We ran MACE-MPA-0 (machine-learned potential) on monoclinic MgPb2SnTe4 (C2/m) (at 3 GPa) and found that its wavenumber of the lowest-lying optical phonon at the Brillouin zone centre (negative if imaginary) is 44.18 1/cm.

When rhombohedral Cd2Hg3Te5 (R3m) (-3% biaxial strain in the (0001) plane, other dimensions held) is calculated with r²SCAN, the wavenumber of the lowest-lying optical phonon at the Brillouin zone centre (negative if imaginary) is 14.35 1/cm.

When cubic HgTe (F-43m) (+2.4% biaxial strain in the (001) plane) is calculated with PBEsol, the wavenumber of the lowest-lying optical phonon at the Brillouin zone centre (negative if imaginary) is 102.9 1/cm.

When cubic AlCaGaSr (F-43m) is calculated with PBEsol, the wavenumber of the lowest-lying optical phonon at the Brillouin zone centre (negative if imaginary) is 90.32 1/cm.

When MgTiF6 (Fm-3m) (on the lattice of MgZrF6) is calculated with r²SCAN, the wavenumber of the lowest-lying optical phonon at the Brillouin zone centre (negative if imaginary) is 94.24 1/cm, the direction-averaged optical dielectric constant is 2.081, the long-wavelength index of refraction (isotropic average) is 1.443 and the ne − no is 0.000.

We ran HSE06 on TaPd2 (Immm) (-0.75% biaxial strain in the (100) plane) and found that its wavenumber of the lowest-lying optical phonon at the Brillouin zone centre (negative if imaginary) is 123.2 1/cm.

When cubic Co2FeSi (Fm-3m) (+1.5% biaxial strain in the (001) plane) is calculated with r²SCAN, the wavenumber of the lowest-lying optical phonon at the Brillouin zone centre (negative if imaginary) is 253.3 1/cm.

When tetragonal CGa2Ru2Y (P4/mmm) is calculated with HSE06, the wavenumber of the lowest-lying optical phonon at the Brillouin zone centre (negative if imaginary) is 105.4 1/cm.

When tetragonal CaMnSn (P4/nmm) is calculated with HSE06 (remark: not the ground state), the wavenumber of the lowest-lying optical phonon at the Brillouin zone centre (negative if imaginary) is 84.39 1/cm.

When cubic CRu3Ti (Pm-3m) is calculated with PBEsol, the wavenumber of the lowest-lying optical phonon at the Brillouin zone centre (negative if imaginary) is 121.2 1/cm, the λe-ph is 0.220 and the electron mean free path at 300 K is 12.29 nm.

We ran HSE06 on orthorhombic CuPS (Pmn21) and found that its wavenumber of the lowest-lying optical phonon at the Brillouin zone centre (negative if imaginary) is 90.54 1/cm.

We ran PBEsol on La4Pd2Zn2BC (I4/mmm) (+2.4% uniaxial strain along [100]) and found that its wavenumber of the lowest-lying optical phonon at the Brillouin zone centre (negative if imaginary) is -30.43 1/cm.